Calculated properties

[PET-MAD-S 1.6+D3(BJ) (machine-learned potential)] In₂GaAl₂As₅ [Imm2, #44]: min. optical phonon freq. at Γ (imag. as negative) = 47.77 1/cm, directionally averaged lattice thermal conductivity κ_L at 300 K = 18.74 W/m·K, κ_l,avg (300 K, no isotope scattering) = 18.82 W/m·K
[rVV10] C7H10N2O2 [P-1], at 4 GPa (remark: doubtful: the cell isn't fully relaxed): min. optical phonon freq. at Γ (imag. as negative) = 92.05 1/cm